formula	symmetry	functional	result
monoclinic AlNbO4	C2/m	G0W0 with spin-orbit coupling	calculated band gap 6.1 eV
Y2Cu15Al2	R-3m	DFT-r2SCAN	density of electronic states at εF 0.49 per eV per atom